Compound; Symmetry; Theory; Result
ordered CoGa₀.₈Al₀.₂; P4/mmm; r2SCAN meta-GGA; net magnetization 0.00 μ_B/atom
C₄H₁₀N₄O₂; P1̄; r2SCAN+rVV10; "avg. Bader charge (C) 1.19 e; avg. Bader charge (H) 0.31 e; avg. Bader charge (O) -1.30 e; avg. Bader charge (N) -1.31 e"